DFT results

At the r²SCAN+rVV10 level, calcium metagermanate (CaGeO3) [R-3] shows a calculated band gap of 4.7 eV.
According to r2SCAN, Al1 F1 O4 Sr3 (100) [I4/mcm] (outermost layer Sr, subsurface 2 O, from the bulk band edges) (remark: The ionisation energy lies outside the usual range, so it may be wrong; The electron affinity lies outside the usual range, so it may be wrong) has a surface electron affinity of -3.7 eV.
According to r2SCAN, SrDy2Al2O7 [I4/mmm] (remark: 4f levels left out) has an energy above hull (E_hull) of 0.0 meV per atom and a calculated density of 7.25 g cm⁻³.
At the r²SCAN+rVV10 level, C22H30CdCl2N10O6S2 [P-1] shows an average QTAIM atomic volume of Cd of 15.6 Å³, an average QTAIM atomic volume of C of 9.6 Å³, an average QTAIM atomic volume of O of 16.7 Å³, an average QTAIM atomic volume of N of 12.0 Å³, an average QTAIM atomic volume of H of 5.7 Å³ and an average QTAIM atomic volume of S of 27.6 Å³.
According to PBEsol+DMFT at 600 K with a fixed double counting, Fe4 Hf1 Ta1 [P-3m1] has a magnetic-ion share of the DMFT DOS at the gap edge where that share is smaller (0 if gapless or if a wide band sets the gap) of 0.00 % and a DMFT average long-lived local moment per Fe atom of 0.77 Bohr magnetons.
At the rev-vdW-DF2 level, ordered Bi2S1.5Te1.5 [Cm] (+1.5% biaxial strain parallel to (0001)) (remark: doubtful: it relaxed to a cell whose proportions differ from the given one's by over 8%) shows an electron effective mass of 0.29 m0.
At the r²SCAN+rVV10 level, Bi3 P1 Y4 [Cmmm] shows a shear elastic modulus of 41.5 GPa, an E-modulus of 103 GPa, a negative ratio of transverse to axial strain of 0.24, a calculated density of 7.28 g cm⁻³, a bulk modulus of 66.6 GPa and a universal anisotropy index (5G_V/GR + KV/KR − 6) of 0.93.
At the r2SCAN level, α-strontium germanate shows an elastic constant C11 of 99.9 GPa, an elastic constant C12 of 39.7 GPa, an elastic constant C13 of 60.0 GPa, an elastic constant C22 of 98.0 GPa, an elastic constant C23 of 61.1 GPa and an elastic constant C33 of 140 GPa.
At the r2SCAN level, Mg6CrS8 [Fm-3m] shows a square root of the per-axis mean-square displacement (MSD) of Mg at 298 K of 0.103 Å, a square root of the per-axis mean-square displacement (MSD) of Cr at 298 K of 0.141 Å and a square root of the per-axis mean-square displacement (MSD) of S at 298 K of 0.091 Å.
According to PET-OMat-S (machine-learned potential), a Vac_V⁰ center (10-fold site) in ordered Zr0.5Ti0.5VSi4 [P1] (pure-element reservoirs, 36-atom supercell) has a defect formation energy of 1.8 eV.
At the r2SCAN level, Al1 Au6 Zn1 [P-6m2] shows an Au–Au nearest-neighbor distance of 2.81 Å, a first-neighbor distance r(Au–Al) of 2.85 Å and a first-neighbor distance r(Au–Zn) of 2.86 Å.
At the PBEsol level, CdPdAu6 [I4/mmm] (at 6 GPa) shows a softest optical mode frequency at q = 0 (negative if unstable) of 61.30 1/cm.
At the r²SCAN shifted to the HSE06 gap level, Cd1 F6 Rb2 Sr1 [Fm-3m] shows a refractive index in the long-wavelength limit of 1.45, a clamped-ion dielectric permittivity ε(∞) of 2.10, an index of refraction at 589 nm of 1.46, a νd of 88, a direct absorption onset at α = 1 μm⁻¹ of 7.33 eV and a calculated offset of the absorption onset above the band gap of 0.56 eV.
At the r²SCAN+U level, Al3 Cr1 O6 [Pc] (calculated at 300 K) shows a κph of 26 W/(m K), a lattice thermal conductivity without isotope scattering of 26 W/(m K), a lattice thermal conductivity including grain-boundary scattering (100 nm grains) of 14 W/(m K), a lattice thermal diffusivity of 8.6 mm²/s, a ρc_v of 3.06 MJ/(m³ K) and a specific-heat-weighted anharmonic phonon linewidth in percent of frequency of 0.74.
At the r²SCAN+rVV10 level, CsHgAsS3 [P21/c] shows an energy above hull (E_hull) of 0.0 meV per atom, a cohesion energy of 2.94 eV per atom, a calculated density of 4.77 g cm⁻³ and a SOC-corrected formation energy of -0.643 eV per atom.
According to SOGGA11, Hf2 Ni1 Si2 [C2/m] has a calculated band gap of 0.0 eV.
According to r2SCAN, Ba4 Mg5 Y1 [P4/mmm] (remark: metallic, and in good metals electrons carry most of the heat) has a B/G of 1.52, a longitudinal wave speed cL of 3.38 km/s, a S-wave velocity VS of 2.00 km/s, an average elastic wave velocity vm of 2.22 km/s, a Debye temp. of 196 K and a lower limit of lattice thermal conductivity of 0.36 W/(m K).
At the r2SCAN level, Fe1 La1 Pd1 Si2 [I-4m2] shows a Pd-site Vzz of 1.04 ×10²¹ V/m², an asymmetry parameter of the electric field gradient at Pd of 0.41, an absolute value of the nuclear quadrupole coupling constant of palladium of 16.7 MHz, a highest pure quadrupole resonance frequency of palladium of 4.84 MHz, a Si-site Vzz of 2.37 ×10²¹ V/m² and an asymmetry parameter of the electric field gradient at Si of 0.58.
At the r²SCAN with spin–orbit coupling level, Ba2 F2 Po1 [I4/mmm] shows a valence-band spin splitting of 0.00 meV, a linear spin-splitting coefficient for holes of 0.00 eV Å, a conduction-electron spin splitting of 0.00 meV and a conduction band spin splitting parameter αc of 0.00 eV Å.
According to r2SCAN, potassium molybdate (K2MoO4) [C2/m] has a splitting of the top two valence bands of 0.10 eV.
At the r²SCAN+rVV10 level, Al2 Mg1 Te4 (211) [I-4] shows a surface energy σ of 0.6 J/m^2.
According to HSE06, Al3 Mg1 Ru2 (110) [P4/mmm] (slab thickness = 8.7 Å) has an electronic DOS in a window of about ±0.2 eV centered on the Fermi energy of 0.335 states/eV per atom.
At the r²SCAN+rVV10 level, ordered Zr0.5Ti0.5N [C2/m] shows a V/N of 11 Å³ per atom.
At the r²SCAN+rVV10 with HSE06 band edges level, the PdS2/PtSeTe vdW heterojunction shows a conduction band lineup (PdS2 measured from PtSeTe) of -0.236 eV.
At the WC level, Pt3 Ru1 Si4 Zr2 [P-4m2] (remark: doubtful: it includes the strain energy of another functional's geometry) shows a formation energy per atom of -1.0 eV per atom.
According to r²SCAN with HSE06 band edges, a H_i center in Bi6 Ca1 O20 V4 [P-1] (at the chemical potential limit most favorable to the defect) has a formation energy for EF in the middle of the band gap of 0.27 eV.
At the PBEsol level, As2 Ca3 Cr2 O5 Sc2 [I4/mmm] shows a calculated density of 4.336 g cm⁻³, a mean nearest-neighbour distance of 2.248 Å, an a of 3.989 Å, a unit-cell parameter c of 26.18 Å and a Ca-site bond distance averaged over the first neighbor shell of 2.727 Å.
According to r2SCAN, Pr4 Sn1 Te3 [I4/mmm] has a formation energy per atom of -1.6 eV per atom.
At the DD-RSH-CAM level, N on S's site in BaAgScS3 [Pnma] (site 4c at 0.41 0.25 0.07) shows an E(+/−) - E_VBM of 0.42 eV and an E_CBM - E(+/−) of 1.91 eV.
At the r²SCAN+rVV10 level, palladium phosphide sulfide (PdPS) [Pbcn] shows a calculated lowest direct bandgap of 1.21 eV. Measurements on it find a band gap of 1.4 eV (single crystal, 300 to 450 K, thermal gap, twice the activation energy, resistivity vs temperature).
At the r²SCAN with HSE06 band edges level, interstitial Lu in zircon-type LuVO4 [I41/amd] (remark: further charges may be stable) shows a luminescence band width at 300 K for capture of a hole by the defect with charge +2 of 0.69 eV.
At the HSE06 level, Fe1 Na2 O4 Sn1 [P2/m] shows a calculated band gap of 1.7 eV.